DFT results

EAM (force field) run on orthorhombic CoPtPd2 [Pmm2] finished: bulk modulus = 243 GPa
r²SCAN run on Ca6AgIn2 [P-3m1] finished: energy of formation = -0.37 eV/atom
r2SCAN+rVV10 run on rhombohedral RbLuS2 (0001) deposited on orthorhombic Ag3PS4 (100) finished: work of separation = 0.264 J/m², shortest distance across = 3.24 Å, interface dipole = -2.20 eV
r2SCAN+rVV10 run on tetragonal ordered Mg0.25Hg0.5Zn0.25Se [I-4] finished: shear modulus = 17 GPa, Young's modulus = 46 GPa
r²SCAN run on Ni6IrSb [Fm-3m] finished: bulk modulus = 210 GPa
r2SCAN with HSE06 band edges run on TiSi2 contact on Ge (100) finished: electron barrier = 0.39 eV, hole barrier = 0.26 eV
HSE12 run on YFeF6, Co substituting for Fe in a sheet, 16.7% Co finished: ionization energy = 11.04 eV
r2SCAN+rVV10 run on tetragonal CeScSb [I4/mmm] finished: unscreened plasma energy of free electrons = 2.18 eV, least unscreened plasma energy over polarisations = 1.50 eV, lowest plasmon = 14.09 eV, sunlight absorbed by an opaque piece = 59 %, daylight through a 10 nm film = 45 %, width of hyperbolic range = 0.00 eV
HSE06 run on HfZrO4 [Pc], Sr on Hf's site next to Ti on Hf's site, an ordered alloy (remark: shallow levels aren't counted) finished: lowest stable charge = -4 e
r²SCAN run on Ni11Ir24Sb [Pmmm], (011) surface finished: surface energy = 2.30 J/m2
r2SCAN+U run on ZnNiMn2O6 [R3] finished: density = 5.69 g/cm³, energy above competing phases = 13 meV/atom
r2SCAN with hybrid band edges run on a-B0.8Ba0.2O1.02N0.25 on 4H-SiC (remark: a learned potential made the glass; this method failed a lab check: barrier for electrons) finished: electron barrier = 2.51 eV
r²SCAN run on cubic ScCoPtIn [F-43m] finished: absorption of a small sphere in water (400 to 700 nm) = 16 μm²/μm³, absorption of a small sphere in water (700 to 1350 nm) = 5.1 μm²/μm³
r²SCAN run on monoclinic MnGa [C2/m] finished: plasma frequency = 3.07 eV, rms Fermi velocity = 3.65 ×10⁵ m/s, resistivity times mean free path = 21.8 ×10⁻¹⁶ Ω m², lowest plasma frequency = 2.42 eV, highest plasma frequency = 3.89 eV, resistivity times mean free path along best axis = 15.0 ×10⁻¹⁶ Ω m²
HSE06 run on triclinic Fe11O12 [P-1] finished: largest atomic moment = 3.74 μB, magnetisation = 0.30 T, lead of parallel spins over the best other order = -38 meV per magnetic atom
r²SCAN run on InBAl3N5 [R3m] (remark: without LO-TO splitting) finished: top optical phonon = 1121 cm-1
r2SCAN+rVV10 run on Sr2MgP2 [Ibam] finished: electron density of states mass = 0.47 m_e, effective density of conduction states at 300 K = 8.1e+18 per cm³, distance to the next conduction band = 0.06 eV, hole mass = 0.58 m_e, hole density of states mass = 0.75 m_e, effective density of valence states at 300 K = 1.6e+19 per cm³
r²SCAN run on CdZn4Se4Te [Imm2] finished: lowest optical phonon at the zone centre (negative if imaginary) = 36.18 cm⁻¹
r²SCAN run on triclinic GaAl4P4N [P1] (remark: doubtful) finished: mean electron mass = 0.32 m_e
r2SCAN+rVV10 run on triclinic SrSbS2F [P-1] finished: hydrostatic bulk modulus = 30.0 GPa
r²SCAN run on tetragonal Mg2Rh [I4/mmm] finished: percent change of axes for 1 percent of volume (a) = 0.07, percent change of axes for 1 percent of volume (c) = 0.86
r2SCAN+rVV10 run on monoclinic Au3F8 [P21/c] finished: rms displacement at 298 K (Au, a) = 0.119 Å, rms displacement at 298 K (Au, b) = 0.105 Å, rms displacement at 298 K (Au, c) = 0.119 Å, rms displacement at 298 K (F, a) = 0.156 Å, rms displacement at 298 K (F, b) = 0.138 Å, rms displacement at 298 K (F, c) = 0.156 Å
r2SCAN+rVV10 with HSE06 band edges run on cubic Ba4O3 [P-43m], point defect V(Ba) (remark: further charges may be stable) finished: unpaired electrons (charge -1) = 1, unpaired electrons (charge -2) = 0.00
r²SCAN run on rhombohedral Rb2Na(CO3)2 [R-3m] finished: interband ε2 (3 eV) = 0.00, interband ε2 (5 eV) = 0.00
r2SCAN+rVV10 run on BaSr2Pt [Cmcm] finished: interband ε2 (3 eV) = 4.9, interband ε2 (5 eV) = 3.0
HSE06 run on Ta4Os2NiPdSn4 [I-4] finished: volume = 19.3 Å³/atom
PBEsol run on monoclinic ordered InP0.4As0.6 [Cm] finished: elastic Debye temperature = 257.2 K
r2SCAN+rVV10 run on monoclinic InGaBi [P21/m] finished: elastic constant (C44) = 11.7 GPa, elastic constant (C55) = 32.3 GPa, elastic constant (C66) = 2.1 GPa, elastic constant (C15) = -9.7 GPa, elastic constant (C25) = 19.3 GPa, elastic constant (C35) = -7.4 GPa
r2SCAN+U run on triclinic Mn3Fe4V6O24 [P-1] finished: mean Bader charge (Mn) = 1.61 e, mean Bader charge (Fe) = 2.00 e, mean Bader charge (V) = 2.30 e, mean Bader charge (O) = -1.11 e
r²SCAN run on tetragonal La2Zn3Ga4Al [P-4m2] finished: interband ε2 (0.5 eV) = 50, interband ε2 (0.75 eV) = 41, interband ε2 (1 eV) = 37, interband ε2 (1.25 eV) = 31, interband ε2 (1.5 eV) = 26, interband ε2 (2 eV) = 27
r2SCAN+U shifted to the HSE06 gap run on triclinic Cu3Fe4V6O24 [P1] finished: refractive index at long wavelengths = 2.11, electronic permittivity = 4.46, refractive index at 589 nm = 2.19, birefringence at long wavelengths = 0.104, birefringence at 589 nm = 0.120, Abbe number = 20
r2SCAN+rVV10 run on monoclinic Mg2ZnS3 [Cc] finished: electrons' least distance to the next band, among the states near their edge = 1.08 eV, electron mass in the lightest direction = 0.26 mₑ, electron mass in the heaviest direction = 0.27 mₑ, distance from the electrons' edge to the other spin's = 0.00 eV, electrons' distance to the next band at their edge = 1.19 eV, holes' least distance to the next band, among the states near their edge = 0.00 eV